Formula & Space group & Functional & Result \\
\hline
Au₂ScO₄ & C2/c & DFT (r2SCAN) & hole mass (at 8° from c) 3.1 m_e; hole mass (along b) 3.3 m_e; hole mass (at 8° from the normal to the bc plane) 14 m_e \\
CdPuO4(OH)2 & P1 & DFT (r2SCAN) & hole mass (at 7° from [01−1]) 2.0 m_e; hole mass (at 5° from [1−10]) 3.8 m_e \\